When cubic In3Si23 (space group #223) is calculated with r²SCAN, the distance to the convex hull is 126 meV per atom, the E_coh is 4.28 eV/atom, the density of states at the Fermi level is 0.21 per eV per atom, the band-structure Sommerfeld coefficient γ_band is 13.0 mJ/(mol K²) and the volumetric mass density is 3.11 g/cm³.

We ran PBEsol+DMFT on tetragonal MnSnAl (space group #131) (on the lattice of MnGaAl) and found that its γ is 22.587 mJ/(mol K²).

When CsCl-type CoTi is calculated with PBEsol+DMFT, the γ is 10.816 mJ/(mol K²).

When tetragonal Nb2RuIr (space group #123) is calculated with r²SCAN, the distance to the convex hull is 83 meV per atom, the E_coh is 6.95 eV/atom, the density of states at the Fermi level is 1.01 per eV per atom, the band-structure Sommerfeld coefficient γ_band is 9.56 mJ/(mol K²), the volumetric mass density is 12.56 g/cm³ and the spin-orbit-corrected formation energy per atom is -0.379 eV/atom.

When melt-quenched amorphous FeMoWB (atomic ratio Fe:Mo:W:B = 62:10:8:20) is calculated with r²SCAN (remark: a learned potential made the glass), the phonon entropy Sph (T = 300 K) is 3.12 k_B per atom and the ZPVE is 47.4 meV per atom.

We ran PBEsol, quasi-harmonic to first order, at constant pressure, with the electrons' part, if any on MoCoSi (space group Pnma) and found that its isobaric heat capacity Cp at room temperature (PBEsol) is 66.9 J/(mol K).

We ran PBEsol+DMFT on orthorhombic TiV2WN2 (space group #44) and found that its γ is 13.248 mJ/(mol K²).

When orthorhombic LaRh2Al10 (space group #63) is calculated with r²SCAN, the distance to the convex hull is 0.0 meV per atom, the E_coh is 4.51 eV/atom, the density of states at the Fermi level is 0.29 per eV per atom, the band-structure Sommerfeld coefficient γ_band is 9.0 mJ/(mol K²) and the volumetric mass density is 4.76 g/cm³.